Simulation summary

Q: What does r2SCAN give for CoSn in P6/mmm?
A: The mean atomic volume V_at (T = 300 K) is 17.31 Å³/atom, the density at 300 K is 8.52 g/cm3, the B_static is 108 GPa, the bulk modulus of elasticity at 0 K is 106 GPa, the bulk modulus of elasticity at 300 K is 103 GPa and the heat capacity C_p at 300 K is 48.8 J/(mol K).

Q: What does PET-OMAD-S (machine-learned potential) give for ZrHfN2 in Pmmn?
A: The lowest zone-center optical phonon frequency (negative if imaginary) is 123.9 cm^-1, the mean coefficient of linear thermal expansion at T = 300 K is 6.329 10⁻⁶/K, the Grüneisen γ(300 K) is 1.729, the molar heat capacity at constant pressure and 300 K is 78.96 J/(mol K) and the S at 298.15 K is 83.00 J/(mol K).

Experiment gives Ta6S (phase not stated) a density of 15.21 g/cm³ (x-ray).
Q: What does r2SCAN give for Ta6S in P-1?
A: The ΔE_hull is 0.0 meV per atom, the crystal binding energy relative to isolated atoms is 7.56 eV per atom, the N(E_F) is 0.50 per eV per atom, the bare linear specific-heat coefficient γ_b is 8.19 mJ/(mol K²), the mass density is 15.18 g/cm3 and the formation energy per atom including spin-orbit coupling is -0.332 eV per atom.

Q: What does r2SCAN give for Cu4AgAl3 in Pmma?
A: The ΔE_hull is 45 meV per atom, the crystal binding energy relative to isolated atoms is 3.81 eV per atom, the N(E_F) is 0.22 per eV per atom, the bare linear specific-heat coefficient γ_b is 4.16 mJ/(mol K²) and the mass density is 6.92 g/cm3.

Measurements on CrO2 (P42/mnm) find a Sommerfeld coefficient of 2.499 mJ/(mol K²) (fit including T^3/2 magnon term, specific heat) and a density of 4.8 g/cm³ (powder).
Q: What does r²SCAN+U give for chromium dioxide (CrO2) in C2/m?
A: The ΔE_hull is 54 meV per atom, the N(E_F) is 0.17 per eV per atom, the bare linear specific-heat coefficient γ_b is 1.23 mJ/(mol K²) and the mass density is 4.64 g/cm3.

Q: What does r2SCAN give for MgLu3N in Pm-3m?
A: The lowest zone-center optical phonon frequency (negative if imaginary) is 92.14 cm^-1, the mean coefficient of linear thermal expansion at T = 300 K is 7.997 10⁻⁶/K, the Grüneisen γ(300 K) is 1.147, the molar heat capacity at constant pressure and 300 K is 117.80 J/(mol K) and the S at 298.15 K is 174.75 J/(mol K).

Q: What does r2SCAN give for BaRhSnGe2 in I4mm?
A: The ΔE_hull is 34 meV per atom, the crystal binding energy relative to isolated atoms is 4.29 eV per atom, the N(E_F) is 0.35 per eV per atom, the bare linear specific-heat coefficient γ_b is 4.05 mJ/(mol K²), the mass density is 7.27 g/cm3 and the formation energy per atom including spin-orbit coupling is -0.587 eV per atom.

Task: estimate the PBEsol result for SrMg2P2 in P-3m1.
Answer: S at 298.15 K 136.40 J/(mol K)